DFT results

Compound; Symmetry; Functional; Remark; Magnetic moment [μB per formula unit]
AgVF6; P42nm; r2SCAN; -; 0.00
Hf2NiGa3; Cm; r2SCAN; -; 0.00
TiFeSb; F-43m; PBEsol; -; 0.95
ThIrGe2; Immm; r2SCAN; -; 0.00
AcSi2; I41/amd; r2SCAN+rVV10; -; 0.00
K3NiO2; P42/mnm; r2SCAN; -; 1.00
H2Si2C2O; P-3m1; r2SCAN; -; 0.00
Mg2Sc3SbS8; R-3m; HSE06; -; 0.00
Mn2FeAl; Fm-3m; PBEsol; not the ground state; 6.86
KBaAuTe; P4/nmm; r2SCAN; -; 0.00
BiRuF7; P212121; r2SCAN+rVV10; the magnetic order is undecided; 0.00
TiGe2NbO6; P1; r2SCAN; -; 0.00
CdMnSi; P4/nmm; OFR2; -; 0.00
CdCoF4; P4/mmm; WC; -; 0.00
Rb(ClO4)Ne; P63mc; r2SCAN; -; 0.00
anti-Ruddlesden-Popper Ba4Sb2O; I4/mmm; r2SCAN; -; 0.00